Simulation summary

ZrTiSi4 in Pmma / HSE / calculated bandgap energy: 0.0 eV
Ni2GeO4 in Fd-3m / GW (G₀W₀@r2SCAN) / quasiparticle residue at the top of the valence band: 0.72 / quasiparticle residue at the bottom of the conduction band: 0.81